Calculated properties

crystal; space group; theory; result
Pd8InGa2; C2/m; r²SCAN; "interband ε2 at 3 eV 9.6; interband ε2 at 5 eV 5.8"
Mg4Pd15Cu; P4/mmm; r²SCAN; "interband ε2 at 3 eV 10; interband ε2 at 5 eV 4.9"
V3PtC; Imma; r²SCAN; "interband ε2 at 3 eV 21; interband ε2 at 5 eV 10"
CaMgAgZn; F-43m; r²SCAN; "interband ε2 at 3 eV 3.8; interband ε2 at 5 eV 3.6"
Mg7Au; Fm-3m; r²SCAN; "interband ε2 at 3 eV 3.4; interband ε2 at 5 eV 1.4"
Mg5AgSn4; P4/mmm; r²SCAN; "interband ε2 at 0.5 eV 94; interband ε2 at 0.75 eV 39; interband ε2 at 1 eV 22; interband ε2 at 1.25 eV 27; interband ε2 at 1.5 eV 25; interband ε2 at 2 eV 16"
Pt2As; C2/m; r²SCAN; "interband ε2 at 3 eV 16; interband ε2 at 5 eV 9.5"
ScTl; P4/mmm; r²SCAN; "interband ε2 at 0.5 eV 42; interband ε2 at 0.75 eV 28; interband ε2 at 1 eV 27; interband ε2 at 1.25 eV 18; interband ε2 at 1.5 eV 19; interband ε2 at 2 eV 21"
VCrP2; P-3m1; r²SCAN; "interband ε2 at 3 eV 12; interband ε2 at 5 eV 11"
SnSbTe3; P2_1/m; r²SCAN+rVV10; "interband ε2 at 3 eV 26; interband ε2 at 5 eV 4.0"
MgCoB; P4/nmm; r²SCAN; "interband ε2 at 0.5 eV 15; interband ε2 at 0.75 eV 17; interband ε2 at 1 eV 22; interband ε2 at 1.25 eV 56; interband ε2 at 1.5 eV 28; interband ε2 at 2 eV 17"
MgPtAgIn; F-43m; r²SCAN; "interband ε2 at 3 eV 14; interband ε2 at 5 eV 5.0"
AgMn7O12; Im-3; r²SCAN+U; "interband ε2 at 3 eV 3.8; interband ε2 at 5 eV 6.6"
La2PdGe; Amm2; r²SCAN; "interband ε2 at 3 eV 12; interband ε2 at 5 eV 8.9"
Pd2Ag5Al; Pbam; r²SCAN; "interband ε2 at 3 eV 6.9; interband ε2 at 5 eV 4.8"
ScFe3Rh4; P4/mmm; r²SCAN; "interband ε2 at 0.5 eV 34; interband ε2 at 0.75 eV 25; interband ε2 at 1 eV 27; interband ε2 at 1.25 eV 25; interband ε2 at 1.5 eV 27; interband ε2 at 2 eV 34"
MoMnFe4; F-43m; r²SCAN; "interband ε2 at 0.5 eV 42; interband ε2 at 0.75 eV 44; interband ε2 at 1 eV 47; interband ε2 at 1.25 eV 36; interband ε2 at 1.5 eV 35; interband ε2 at 2 eV 35"
Sc2TiZn6; P6/mmm; r²SCAN; "interband ε2 at 0.5 eV 24; interband ε2 at 0.75 eV 21; interband ε2 at 1 eV 31; interband ε2 at 1.25 eV 30; interband ε2 at 1.5 eV 24; interband ε2 at 2 eV 14"
Mg2Ru2SnGe; P4mm; r²SCAN; "interband ε2 at 0.5 eV 13; interband ε2 at 0.75 eV 12; interband ε2 at 1 eV 17; interband ε2 at 1.25 eV 32; interband ε2 at 1.5 eV 30; interband ε2 at 2 eV 18"
TiCuZn; P-62m; r²SCAN; "interband ε2 at 0.5 eV 45; interband ε2 at 0.75 eV 44; interband ε2 at 1 eV 49; interband ε2 at 1.25 eV 37; interband ε2 at 1.5 eV 32; interband ε2 at 2 eV 23"
BaPb2Sb2; R-3m; r²SCAN+rVV10; "interband ε2 at 0.5 eV 1.2; interband ε2 at 0.75 eV 1.6; interband ε2 at 1 eV 4.7; interband ε2 at 1.25 eV 9.9; interband ε2 at 1.5 eV 14; interband ε2 at 2 eV 20"
LaMg11Pt; C2/m; r²SCAN; "interband ε2 at 0.5 eV 115; interband ε2 at 0.75 eV 69; interband ε2 at 1 eV 45; interband ε2 at 1.25 eV 35; interband ε2 at 1.5 eV 30; interband ε2 at 2 eV 17"
Sr3Y3MgTe8; R-3m; r²SCAN+rVV10; "interband ε2 at 0.5 eV 0.21; interband ε2 at 0.75 eV 0.05; interband ε2 at 1 eV 0.61; interband ε2 at 1.25 eV 0.62; interband ε2 at 1.5 eV 0.18; interband ε2 at 2 eV 0.50"
BaAu2Ga6; P4/mmm; r²SCAN; "interband ε2 at 3 eV 14; interband ε2 at 5 eV 3.7"
Li3Pd3Al2; R3m; r²SCAN; "interband ε2 at 3 eV 5.0; interband ε2 at 5 eV 4.9"
Zr4AsN3; P63/mmc; r²SCAN; "interband ε2 at 3 eV 5.3; interband ε2 at 5 eV 6.7"
CoIn4; Im-3m; r²SCAN; "interband ε2 at 0.5 eV 32; interband ε2 at 0.75 eV 21; interband ε2 at 1 eV 18; interband ε2 at 1.25 eV 13; interband ε2 at 1.5 eV 16; interband ε2 at 2 eV 20"
Ba5Ag4In; P4/mmm; r²SCAN; "interband ε2 at 0.5 eV 44; interband ε2 at 0.75 eV 19; interband ε2 at 1 eV 11; interband ε2 at 1.25 eV 11; interband ε2 at 1.5 eV 8.7; interband ε2 at 2 eV 6.1"
YNiIrGe2; P4/nmm; r²SCAN; "interband ε2 at 0.5 eV 68; interband ε2 at 0.75 eV 39; interband ε2 at 1 eV 23; interband ε2 at 1.25 eV 17; interband ε2 at 1.5 eV 15; interband ε2 at 2 eV 18"
Sr5Ca2Sn3N2; Cmmm; r²SCAN; "interband ε2 at 0.5 eV 9.6; interband ε2 at 0.75 eV 6.9; interband ε2 at 1 eV 5.4; interband ε2 at 1.25 eV 8.1; interband ε2 at 1.5 eV 10; interband ε2 at 2 eV 9.5"
La2RuCu; Fm-3m; r²SCAN; "interband ε2 at 3 eV 20; interband ε2 at 5 eV 7.6"
Ca8Ir2Ga; C2/m; r²SCAN; "interband ε2 at 0.5 eV 59; interband ε2 at 0.75 eV 28; interband ε2 at 1 eV 19; interband ε2 at 1.25 eV 21; interband ε2 at 1.5 eV 21; interband ε2 at 2 eV 13"